Computed values

crystal; symmetry; functional; result
α-cristobalite silicon(IV) oxide; -; BKS (force field); unit cell volume (Z = 4) 158.1 Å³
Na2TeO; P31m; PBE; unit cell volume (Z = 3) 289.3 Å³